Calculated properties

Task: estimate the HSE06 + spin-orbit coupling result for Bi2Se3 in C2/m, No. 12.
Answer: undoped Seebeck coefficient along the third-best conducting direction at 300 K -38 μV/K, undoped Seebeck coefficient along the third-best conducting direction at 600 K 116 μV/K and undoped Seebeck coefficient along the third-best conducting direction at 900 K 103 μV/K

Task: estimate the r2SCAN + spin-orbit coupling result for ZrNiGe in Pnma, No. 62 (remark: The undoped crystal's own electrons and holes change the coefficient by 10 μV/K or more up to 10²¹ per cm³ at 300 K, up to 10²¹ at 600 K and up to 10²¹ at 900 K, and the second set's often at heavier doping and lower temperature too. Those values, of which some even have their sign reversed, hang on the overlap, and on giving electrons and holes the same relaxation time. HSE06 gives these bands no gap).
Answer: thermoelectric power of the undoped crystal parallel to the a axis at 300 K 7 μV/K, thermoelectric power of the undoped crystal parallel to the a axis at 600 K -11 μV/K, thermoelectric power of the undoped crystal parallel to the a axis at 900 K -33 μV/K, undoped b-axis Seebeck coefficient at 300 K -30 μV/K, undoped b-axis Seebeck coefficient at 600 K -24 μV/K and undoped b-axis Seebeck coefficient at 900 K -21 μV/K

Q: What does HSE06 + spin-orbit coupling give for defect chalcopyrite CdIn2Te4 in I-4, No. 82?
A: The thermoelectric power of the undoped crystal parallel to the a axis at 900 K is -475 μV/K and the intrinsic Seebeck coefficient along the c axis at 900 K is -301 μV/K.

Q: What does r2SCAN + spin-orbit coupling give for Ag3SbS4 in I-42m, No. 121 (remark: The undoped crystal's own electrons and holes change the coefficient by 10 μV/K or more up to 10¹⁹ per cm³ at 600 K and up to 10¹⁹ at 900 K, and the second set's often at heavier doping and lower temperature too. Those values, of which some even have their sign reversed, hang on the gap, and on giving electrons and holes the same relaxation time. r2SCAN usually makes a gap too narrow. HSE06 gives these bands a gap of 1.16 eV)?
A: The thermoelectric power of the undoped crystal parallel to the a axis at 300 K is -599 μV/K, the thermoelectric power of the undoped crystal parallel to the a axis at 600 K is -267 μV/K, the thermoelectric power of the undoped crystal parallel to the a axis at 900 K is -167 μV/K, the intrinsic Seebeck coefficient along the c axis at 300 K is -557 μV/K, the intrinsic Seebeck coefficient along the c axis at 600 K is -253 μV/K and the intrinsic Seebeck coefficient along the c axis at 900 K is -164 μV/K.

Q: What does r2SCAN + spin-orbit coupling give for IrBiAs in P2_1/c, No. 14 (remark: The undoped crystal's own electrons and holes change the coefficient by 10 μV/K or more up to 10¹⁸ per cm³ at 300 K, up to 10²⁰ at 600 K and up to 10²⁰ at 900 K, and the second set's often at heavier doping and lower temperature too. Those values hang on the gap, and on giving electrons and holes the same relaxation time. r2SCAN usually makes a gap too narrow. HSE06 gives these bands a gap of 0.35 eV)?
A: The Seebeck coefficient α at 300 K without doping is 64 μV/K, the Seebeck coefficient α at 600 K without doping is 31 μV/K and the Seebeck coefficient α at 900 K without doping is 1 μV/K.

Task: estimate the HSE06 + spin-orbit coupling result for AlSiP in R3m, No. 160.
Answer: Seebeck coefficient α at 900 K without doping -339 μV/K

Task: estimate the r2SCAN + spin-orbit coupling result for MgHg2Te3 in Cmc2_1, No. 36 (remark: The undoped crystal's own electrons and holes change the coefficient by 10 μV/K or more up to 10¹⁸ per cm³ at 600 K and up to 10¹⁹ at 900 K, and the second set's often at heavier doping and lower temperature too. Those values, of which some even have their sign reversed, hang on the gap, and on giving electrons and holes the same relaxation time. r2SCAN usually makes a gap too narrow. HSE06 gives these bands a gap of 0.83 eV).
Answer: intrinsic Seebeck coefficient along the c axis at 300 K -808 μV/K, intrinsic Seebeck coefficient along the c axis at 600 K -390 μV/K and intrinsic Seebeck coefficient along the c axis at 900 K -256 μV/K

Q: What does r2SCAN + spin-orbit coupling give for InSb3S6 in P2_1/m, No. 11 (remark: The undoped crystal's own electrons and holes change the coefficient by 10 μV/K or more up to 10¹⁸ per cm³ at 900 K, and the second set's often at heavier doping and lower temperature too. Those values hang on the gap, and on giving electrons and holes the same relaxation time. r2SCAN usually makes a gap too narrow. HSE06 gives these bands a gap of 1.73 eV)?
A: The Seebeck coefficient along the maximum-conductivity direction at zero doping and T = 900 K is -459 μV/K and the zero-doping Seebeck coefficient at 900 K in the second most conductive principal direction is 613 μV/K.

Task: estimate the r2SCAN + spin-orbit coupling result for Sb2S3 in C2/m, No. 12 (remark: The undoped crystal's own electrons and holes change the coefficient by 10 μV/K or more up to 10¹⁸ per cm³ at 900 K, and the second set's often at heavier doping and lower temperature too. Those values hang on the gap, and on giving electrons and holes the same relaxation time. r2SCAN usually makes a gap too narrow. HSE06 gives these bands a gap of 1.69 eV).
Answer: Seebeck coefficient along the maximum-conductivity direction at zero doping and T = 900 K -389 μV/K, zero-doping Seebeck coefficient at 900 K in the second most conductive principal direction -457 μV/K and undoped Seebeck coefficient along the third-best conducting direction at 900 K -200 μV/K

Q: What does r2SCAN + spin-orbit coupling give for MgCdTe2 in P3m1, No. 156?
A: The thermoelectric power of the undoped crystal parallel to the a axis at 900 K is -589 μV/K and the intrinsic Seebeck coefficient along the c axis at 900 K is -734 μV/K.

Q: What does HSE06 + spin-orbit coupling give for Cu2ZrTe2Se in C2/m, No. 12?
A: The Seebeck coefficient α at 300 K without doping is 382 μV/K, the Seebeck coefficient α at 600 K without doping is 157 μV/K and the Seebeck coefficient α at 900 K without doping is 102 μV/K.

Q: What does HSE06 + spin-orbit coupling give for Zr2NiP2 in P6_3/mmc, No. 194?
A: The Seebeck coefficient α at 300 K without doping is -7 μV/K, the Seebeck coefficient α at 600 K without doping is -16 μV/K and the Seebeck coefficient α at 900 K without doping is -24 μV/K.

Task: estimate the HSE06 + spin-orbit coupling result for LiBaAs in P-6m2, No. 187.
Answer: Seebeck coefficient α at 900 K without doping -86 μV/K

Task: estimate the HSE06 + spin-orbit coupling result for SrIn2N2 in P6_3/mmc, No. 194.
Answer: thermoelectric power of the undoped crystal parallel to the a axis at 600 K -840 μV/K, thermoelectric power of the undoped crystal parallel to the a axis at 900 K -572 μV/K and intrinsic Seebeck coefficient along the c axis at 600 K -181 μV/K

Q: What does r2SCAN + spin-orbit coupling give for IrSbS4 in C2/m (remark: The undoped crystal's own electrons and holes change the coefficient by 10 μV/K or more up to 10¹⁸ per cm³ at 900 K, and the second set's often at heavier doping and lower temperature too. Those values hang on the gap, and on giving electrons and holes the same relaxation time. r2SCAN usually makes a gap too narrow. HSE06 gives these bands a gap of 1.78 eV)?
A: The Seebeck coefficient α at 600 K without doping is -15 μV/K and the Seebeck coefficient α at 900 K without doping is 50 μV/K.

Task: estimate the HSE06 + spin-orbit coupling result for La2N2Se in C2/c, No. 15.
Answer: Seebeck coefficient α at 900 K without doping 38 μV/K

Task: estimate the HSE06 + spin-orbit coupling result for In5SnSb3Te in P1, No. 1.
Answer: undoped Seebeck coefficient along the third-best conducting direction at 300 K -181 μV/K, undoped Seebeck coefficient along the third-best conducting direction at 600 K -108 μV/K and undoped Seebeck coefficient along the third-best conducting direction at 900 K -88 μV/K

Task: estimate the r2SCAN + spin-orbit coupling result for AgVTeO6 in P-31c, No. 163 (remark: The undoped crystal's own electrons and holes change the coefficient by 10 μV/K or more up to 10¹⁹ per cm³ at 300 K, up to 10²⁰ at 600 K and up to 10²¹ at 900 K, and the second set's often at heavier doping and lower temperature too. Those values, of which some even have their sign reversed, hang on the gap, and on giving electrons and holes the same relaxation time. r2SCAN usually makes a gap too narrow. HSE06 gives these bands a gap of 1.08 eV).
Answer: thermoelectric power of the undoped crystal parallel to the a axis at 300 K -157 μV/K, thermoelectric power of the undoped crystal parallel to the a axis at 600 K -130 μV/K, thermoelectric power of the undoped crystal parallel to the a axis at 900 K -119 μV/K, intrinsic Seebeck coefficient along the c axis at 300 K 392 μV/K, intrinsic Seebeck coefficient along the c axis at 600 K 333 μV/K and intrinsic Seebeck coefficient along the c axis at 900 K 312 μV/K

Task: estimate the r2SCAN + spin-orbit coupling result for CuAu2InO6 in C2/c, No. 15 (remark: The undoped crystal's own electrons and holes change the coefficient by 10 μV/K or more up to 10¹⁹ per cm³ at 600 K and up to 10²⁰ at 900 K, and the second set's often at heavier doping and lower temperature too. Those values, of which some even have their sign reversed, hang on the gap, and on giving electrons and holes the same relaxation time. r2SCAN usually makes a gap too narrow. HSE06 gives these bands a gap of 1.81 eV; The holes are so heavy that they may hop rather than move in bands, which the calculation assumes).
Answer: Seebeck coefficient α at 600 K without doping -283 μV/K and Seebeck coefficient α at 900 K without doping -156 μV/K

Task: estimate the r2SCAN + spin-orbit coupling result for BiGaRh2S6 in P21/m (remark: The undoped crystal's own electrons and holes change the coefficient by 10 μV/K or more up to 10¹⁸ per cm³ at 600 K and up to 10¹⁹ at 900 K, and the second set's often at heavier doping and lower temperature too. Those values hang on the gap, and on giving electrons and holes the same relaxation time. r2SCAN usually makes a gap too narrow. HSE06 gives these bands a gap of 1.55 eV).
Answer: Seebeck coefficient along the maximum-conductivity direction at zero doping and T = 600 K -306 μV/K, Seebeck coefficient along the maximum-conductivity direction at zero doping and T = 900 K -148 μV/K, zero-doping Seebeck coefficient at 600 K in the second most conductive principal direction 78 μV/K, zero-doping Seebeck coefficient at 900 K in the second most conductive principal direction 48 μV/K, undoped Seebeck coefficient along the third-best conducting direction at 600 K 164 μV/K and undoped Seebeck coefficient along the third-best conducting direction at 900 K 2 μV/K

Q: What does HSE06 + spin-orbit coupling give for Zn(NH3)2Se4 in P2_1, No. 4?
A: The Seebeck coefficient α at 900 K without doping is -696 μV/K.

Q: What does HSE06 + spin-orbit coupling give for YPtGe2 in Immm, No. 71?
A: The Seebeck coefficient α at 300 K without doping is 4 μV/K, the Seebeck coefficient α at 600 K without doping is 8 μV/K and the Seebeck coefficient α at 900 K without doping is 12 μV/K.

Task: estimate the r2SCAN + spin-orbit coupling result for ZnInAsTe in R3m, No. 160 (remark: The undoped crystal's own electrons and holes change the coefficient by 10 μV/K or more up to 10¹⁸ per cm³ at 600 K and up to 10¹⁹ at 900 K, and the second set's often at heavier doping and lower temperature too. Those values hang on the gap, and on giving electrons and holes the same relaxation time. r2SCAN usually makes a gap too narrow. HSE06 gives these bands a gap of 0.81 eV).
Answer: Seebeck coefficient α at 300 K without doping -651 μV/K, Seebeck coefficient α at 600 K without doping -314 μV/K and Seebeck coefficient α at 900 K without doping -204 μV/K

Task: estimate the HSE06 + spin-orbit coupling result for Cd4TeS3 in R3m, No. 160.
Answer: Seebeck coefficient α at 300 K without doping -218 μV/K, Seebeck coefficient α at 600 K without doping -136 μV/K and Seebeck coefficient α at 900 K without doping -114 μV/K

Q: What does r2SCAN + spin-orbit coupling give for Ag2SnSiTe4 in Fmm2 (remark: The undoped crystal's own electrons and holes change the coefficient by 10 μV/K or more up to 10¹⁸ per cm³ at 600 K and up to 10¹⁹ at 900 K, and the second set's often at heavier doping and lower temperature too. Those values, of which some even have their sign reversed, hang on the gap, and on giving electrons and holes the same relaxation time. r2SCAN usually makes a gap too narrow. HSE06 gives these bands a gap of 0.70 eV)?
A: The Seebeck coefficient α at 300 K without doping is -167 μV/K, the Seebeck coefficient α at 600 K without doping is -68 μV/K and the Seebeck coefficient α at 900 K without doping is -64 μV/K.

Q: What does r2SCAN + spin-orbit coupling give for bismuthinite (Bi2S3) in Pnma (remark: The undoped crystal's own electrons and holes change the coefficient by 10 μV/K or more up to 10¹⁸ per cm³ at 900 K, and the second set's often at heavier doping and lower temperature too. Those values hang on the gap, and on giving electrons and holes the same relaxation time. r2SCAN usually makes a gap too narrow)?
A: The Seebeck coefficient α at 600 K without doping is -419 μV/K and the Seebeck coefficient α at 900 K without doping is -313 μV/K.

Task: estimate the r2SCAN + spin-orbit coupling result for Ba4VN4 in P-1, No. 2 (remark: The undoped crystal's own electrons and holes change the coefficient by 10 μV/K or more up to 10¹⁹ per cm³ at 300 K, up to 10²⁰ at 600 K and up to 10²⁰ at 900 K, and the second set's often at heavier doping and lower temperature too. Those values, of which some even have their sign reversed, hang on the gap, and on giving electrons and holes the same relaxation time. r2SCAN usually makes a gap too narrow. HSE06 gives these bands a gap of 0.36 eV).
Answer: undoped Seebeck coefficient along the third-best conducting direction at 300 K -229 μV/K, undoped Seebeck coefficient along the third-best conducting direction at 600 K -181 μV/K and undoped Seebeck coefficient along the third-best conducting direction at 900 K -171 μV/K

Q: What does r2SCAN + spin-orbit coupling give for enargite-type Cu3PS4 (remark: The undoped crystal's own electrons and holes change the coefficient by 10 μV/K or more up to 10¹⁸ per cm³ at 900 K, and the second set's often at heavier doping and lower temperature too. Those values hang on the gap, and on giving electrons and holes the same relaxation time. r2SCAN usually makes a gap too narrow. HSE06 gives these bands a gap of 2.24 eV)?
A: The thermoelectric power of the undoped crystal parallel to the a axis at 900 K is -443 μV/K, the undoped b-axis Seebeck coefficient at 900 K is 493 μV/K and the intrinsic Seebeck coefficient along the c axis at 900 K is 35 μV/K.

Q: What does r2SCAN + spin-orbit coupling give for hexagonal Na3Bi in P6_3/mmc, No. 194 (remark: The undoped crystal's own electrons and holes change the coefficient by 10 μV/K or more up to 10¹⁹ per cm³ at 300 K, up to 10²⁰ at 600 K and up to 10²⁰ at 900 K, and the second set's often at heavier doping and lower temperature too. Those values, of which some even have their sign reversed, hang on the gap, and on giving electrons and holes the same relaxation time. r2SCAN can close a real gap)?
A: The thermoelectric power of the undoped crystal parallel to the a axis at 300 K is -31 μV/K, the thermoelectric power of the undoped crystal parallel to the a axis at 600 K is -36 μV/K, the thermoelectric power of the undoped crystal parallel to the a axis at 900 K is -39 μV/K, the intrinsic Seebeck coefficient along the c axis at 600 K is -102 μV/K and the intrinsic Seebeck coefficient along the c axis at 900 K is -103 μV/K.

Task: estimate the HSE06 + spin-orbit coupling result for AuAlTe in C2/m.
Answer: Seebeck coefficient α at 300 K without doping -9 μV/K, Seebeck coefficient α at 600 K without doping -15 μV/K and Seebeck coefficient α at 900 K without doping -16 μV/K

Task: estimate the r2SCAN + spin-orbit coupling result for Al2CO in R-3m, No. 166 (remark: The undoped crystal's own electrons and holes change the coefficient by 10 μV/K or more up to 10¹⁸ per cm³ at 900 K, and the second set's often at heavier doping and lower temperature too. Those values hang on the gap, and on giving electrons and holes the same relaxation time. r2SCAN usually makes a gap too narrow. HSE06 gives these bands a gap of 1.76 eV).
Answer: thermoelectric power of the undoped crystal parallel to the a axis at 900 K -101 μV/K and intrinsic Seebeck coefficient along the c axis at 900 K -760 μV/K

Q: What does HSE06 + spin-orbit coupling give for Bi2OS2 in Cmc2_1, No. 36?
A: The thermoelectric power of the undoped crystal parallel to the a axis at 900 K is -386 μV/K, the undoped b-axis Seebeck coefficient at 900 K is -204 μV/K and the intrinsic Seebeck coefficient along the c axis at 900 K is 252 μV/K.